formula & symmetry & method & remark & result \\
\hline
Hf$_{3}$ZrO$_{8}$ & Pnnn & r2SCAN & - & unit-cell volume 267.4 Å³; number of formula units Z 2; volume per atom 11.14 Å³ \\
ScPd$_{2}$Cu & Fmmm & r2SCAN & - & unit-cell volume 243.7 Å³; number of formula units Z 4 \\
Be$_{4}$FeRu$_{3}$Si$_{4}$ & Imm2 & PBEsol & doubtful: it relaxed to a cell whose proportions differ from the given one's by over 8% & unit-cell volume 256.8 Å³; number of formula units Z 2; volume per atom 10.70 Å³ \\
Cs2BaCaZnSe4 & Cm & r2SCAN & - & unit-cell volume (18 atoms) 659.6 Å³ \\
Ta$_{2}$PdNiSi$_{4}$ & Pm & PBEsol & - & unit-cell volume 115.1 Å³; number of atoms in the cell 8 \\
Sc$_{3}$Ir$_{2}$Cu & P4/mmm & HSE06 & - & unit-cell volume 101.1 Å³; number of atoms in the cell 6 \\
NaMgSb & P4/nmm & PBE & - & unit-cell volume (6 atoms) 167.0 Å³ \\
Hf$_{6}$Os$_{7}$Al$_{16}$ & Fm$\bar{3}$m & r2SCAN & - & unit-cell volume 1843 Å³; number of atoms in the cell 116; volume per atom 15.89 Å³ \\
C$_{30}$H$_{44}$S$_{4}$ & P$\bar{1}$ & r²SCAN+rVV10 & - & unit-cell volume 675.5 Å³; number of atoms in the cell 78; volume per atom 8.660 Å³ \\
MgNbPd$_{6}$ & P4/mmm & r2SCAN & - & unit-cell volume (8 atoms) 121.8 Å³; volume per atom 15.22 Å³ \\
MgTi$_{2}$O$_{4}$ & I4$_{1}$/a & r²SCAN+U & - & unit-cell volume 314.4 Å³; number of atoms in the cell 28; volume per atom 11.23 Å³ \\
FePSe & P21/c & HSE06 & - & unit-cell volume 169.4 Å³; number of formula units Z 4 \\
NdZrB$_{2}$S & P3m1 & PBE & - & unit-cell volume (5 atoms) 75.25 Å³ \\
MnPtSb & F-43m & AM05 & - & unit-cell volume (Z = 4) 230.7 Å³ \\
PdNi$_{2}$ & P6$_{3}$/mmc & PET-OMat-S (machine-learned potential) & - & unit-cell volume 76.10 Å³; number of atoms in the cell 6 \\
Cs$_{2}$NH$_{2}$ & C2 & r²SCAN+rVV10 & - & unit-cell volume 374.6 Å³; number of formula units Z 2 \\